HfMo2O5 in C2/c, #15; r²SCAN; unit cell volume (Z = 20): 1813 Å³
CsRbH2I4 in I422, #97; vdW-DF-cx; volume of the unit cell: 618.1 Å³; number of formula units Z: 2
Pt6GeSi2 in P-62m; MACE-MPA-0 (machine-learned potential); cell volume V: 136.3 Å³; number of formula units Z: 1
zirconium orthogermanate (ZrGeO4) in I-4m2, #119; PBE+U; volume of the unit cell (12 atoms): 157.1 Å³; volume per atom: 13.09 Å³
zirconium monogermanide (ZrGe) in Pnma, #62; r²SCAN; volume of the conventional unit cell (Z = 4): 150.4 Å³
CsAg2Br3 in Immm, #71; WC; unit-cell volume (Z = 2): 371.5 Å³
Ti2TaNbC4 in P4mm, #99; PET-MAD-S 1.6 (machine-learned potential); unit cell volume: 85.77 Å³; number of atoms in the cell: 8
Ni3PtAs8 in R-3, #148; GGA-PBEsol; volume of the unit cell (hexagonal axes, Z = 3): 581.0 Å³
NiCu5 in C2/m, #12; DFT-LDA; unit cell volume: 130.6 Å³; number of atoms in the cell: 12; volume per atom: 10.88 Å³
Pt3RhAl4 in R3, #146; PET-OMat-S (machine-learned potential); unit-cell volume (hexagonal axes): 350.0 Å³; number of atoms in the cell: 24
Ta3MoC4 in I4/mmm, #139; HSE; unit cell volume: 172.8 Å³; number of atoms in the cell: 16
Hg2GeO4 in Fddd, #70; r²SCAN; volume of the unit cell (56 atoms): 830.5 Å³
KIrS2 in P63/mmc, #194; PET-OMat-S (machine-learned potential); conventional cell volume (8 atoms): 163.2 Å³
CaMgTl2 in Fm-3m, #225; r²SCAN; volume of the conventional unit cell: 415.4 Å³; number of atoms in the cell: 16
VMnIrRh in Pmmm, #47; GGA-PBEsol (remark: doubtful); volume of the conventional unit cell: 51.67 Å³; number of atoms in the cell: 4
hexagonal lanthanum sesquioxide; r²SCAN; unit cell volume (Z = 1): 81.88 Å³
Fe2PI in P-6m2, #187; PET-OMat-S (machine-learned potential); volume of the conventional unit cell (Z = 1): 68.58 Å³
elemental iron (Fe) in Fm-3m, #225; r²SCAN (remark: doubtful); conventional cell volume: 49.23 Å³; number of atoms in the cell: 4; volume per atom: 12.31 Å³
Zn2SeTe in R3m, #160; GGA-PBEsol; unit-cell volume (hexagonal axes): 301.8 Å³; number of formula units Z: 3
Ti5GeN4 in P63/mmc; r²SCAN; volume of the conventional unit cell (20 atoms): 215.2 Å³; volume per atom: 10.76 Å³
hcp metallic silver in P63/mmc, #194; WC; cell volume V (2 atoms): 33.51 Å³
Ba3PbTi4O12 in I4mm, #107; GGA-PBE; cell volume: 546.9 Å³; number of formula units Z: 2
Ti4Si3C in Fmmm; PET-MAD-S 1.6 (machine-learned potential); cell volume: 441.4 Å³; number of formula units Z: 4
TlNi2SbO6 in R3, #146; r²SCAN+U; cell volume (hexagonal axes, Z = 3): 343.2 Å³
Ni3In3Sn2 in Pmm2, #25; optB88-vdW; unit cell volume (Z = 1): 166.2 Å³; volume per atom: 20.77 Å³
HfSn2GeO8 in Pmmm; r²SCAN-L; unit cell volume: 140.3 Å³; number of atoms in the cell: 12
NiAg2Al4 in I4mm, #107; EAM (force field); volume of the unit cell (Z = 2): 224.4 Å³; volume per atom: 16.03 Å³
MgAuCd in P-62m, #189; r²SCAN; volume of the conventional unit cell: 175.1 Å³; number of formula units Z: 3; volume per atom: 19.46 Å³
GaInF4 in C2/c; GGA-PBEsol; unit cell volume (24 atoms): 341.8 Å³; volume per atom: 14.24 Å³
10H-ZnS in P63mc; r²SCAN; conventional cell volume (Z = 10): 391.6 Å³
Sr2BiTaO6 in P4/mmm, #123; r²SCAN; cell volume (10 atoms): 152.9 Å³
Hf3S2Te4 in P3m1, #156; r²SCAN+rVV10; unit cell volume (Z = 1): 251.0 Å³